Computed values

Formula  Space group  Theory  Remark  Result
ZnSc2Hf  P4/mmm  rVV10  -  conventional cell volume 83.96 Å³; number of atoms in the cell 4; volume per atom 20.99 Å³
ZnBr₂  I4̄2d  DFT (r2SCAN)  -  conventional cell volume (12 atoms) 364.3 Å³
ordered Ta₀.₇₅Nb₀.₂₅C  Cmmm  DFT (PBE)  -  conventional cell volume (16 atoms) 179.8 Å³
MoTeSe  Cm  rVV10  -  conventional cell volume 434.0 Å³; number of atoms in the cell 18; volume per atom 24.11 Å³
Cs4PF  Pmn21  DFT (PBEsol)  -  conventional cell volume 527.1 Å³; number of formula units Z 2
GaNiSe₂  I4̄2d  rev-vdW-DF2  -  conventional cell volume (16 atoms) 343.7 Å³
ErV2  P6/mmm  MACE-MPA-0 (machine-learned potential)  doubtful: it relaxed to a cell whose proportions differ from the given one's by over 8%  conventional cell volume (Z = 1) 55.76 Å³
LaCsS₂O₈  P3̄m1  DFT (LDA)  -  conventional cell volume (Z = 1) 220.4 Å³
AlHg₂  P2₁/m  hybrid DFT (HSE06)  doubtful: it relaxed to a cell whose proportions differ from the given one's by over 8%  conventional cell volume (Z = 2) 134.0 Å³
Al₄ZnAs₄Se  R3m  DFT (r2SCAN)  -  conventional cell volume (hexagonal axes, Z = 3) 685.8 Å³
Pt₄Ir₅CoGd₂  Immm  HISS  doubtful: the cell isn't fully relaxed  conventional cell volume (24 atoms) 414.7 Å³
ZnCd₂Se₃  P31m  PET-OMAD-S (machine-learned potential)  -  conventional cell volume (Z = 2) 313.3 Å³; volume per atom 26.11 Å³
CoSbO2(PO4)  P-1  r2SCAN+U+rVV10  -  conventional cell volume 206.6 Å³; number of formula units Z 2; volume per atom 11.48 Å³
Sn₃NiRu₂  Cmmm  BEEF-vdW  -  conventional cell volume (12 atoms) 233.9 Å³; volume per atom 19.49 Å³
SnAl₂PbO₆  Fm3̄m  PET-OMat-S (machine-learned potential)  -  conventional cell volume 434.4 Å³; number of formula units Z 4
LaLuO3  C2/m  MACE-MPA-0 (machine-learned potential)  -  conventional cell volume 296.0 Å³; number of formula units Z 4
Tc₃LiAs₂  C2/m  DFT (r2SCAN)  -  conventional cell volume (24 atoms) 389.0 Å³; volume per atom 16.21 Å³
Ga₃Rh₂Ru  P4/mmm  DFT (LDA)  -  conventional cell volume 78.74 Å³; number of atoms in the cell 6; volume per atom 13.12 Å³
C₁₆H₁₆N₂O₁₀Zn  P1  r2SCAN+rVV10  -  conventional cell volume 409.5 Å³; number of formula units Z 1
VCrLa₂O₆  R3̄  MACE-MPA-0 (machine-learned potential)  not the ground state  conventional cell volume (hexagonal axes) 370.5 Å³; number of atoms in the cell 30
TaKO₃  Pm3̄m  BLYP  -  conventional cell volume (Z = 1) 66.75 Å³
CoCuTe₂  P3̄m1  r2SCAN+rVV10  -  conventional cell volume 76.04 Å³; number of atoms in the cell 4
Nb₂Ta₆Zr  P3̄m1  SCAN+rVV10  -  conventional cell volume (9 atoms) 161.9 Å³; volume per atom 17.99 Å³
NiLiPO₄  Pnma  vdW-DF3-opt2  -  conventional cell volume (Z = 4) 273.0 Å³
ordered Ga₀.₇₅Al₀.₂₅As₀.₇₅P₀.₂₅  Amm2  r2SCAN+D4  -  conventional cell volume 350.3 Å³; number of atoms in the cell 16
AlLu₃O₆  R3̄  DFT (r2SCAN)  -  conventional cell volume (hexagonal axes, 60 atoms) 741.2 Å³
HgPb₃S₄  P4/mmm  r2SCAN+SOC  -  conventional cell volume 201.9 Å³; number of formula units Z 1
PtC2O2Cl2  Pma2  rev-vdW-DF2  -  conventional cell volume (Z = 2) 329.1 Å³
W₂TiC₂  Immm  GAM  -  conventional cell volume 114.6 Å³; number of atoms in the cell 10
In₃SbTe₆  R3m  rev-vdW-DF2  -  conventional cell volume (hexagonal axes, Z = 3) 941.0 Å³
Al₂CoO₄  Fd3̄m  hybrid DFT (HSE06)  -  conventional cell volume (56 atoms) 530.3 Å³
ZrPt2Ag  P4/mmm  DFT (PBEsol)  -  conventional cell volume 67.33 Å³; number of atoms in the cell 4